{"compound": "ScO1.29N0.14/GaN interface", "method": "r²SCAN with hybrid band edges", "remark": "a learned potential made the glass", "valence-band edge of GaN above that of ScO1.29N0.14 [eV]": 0.244}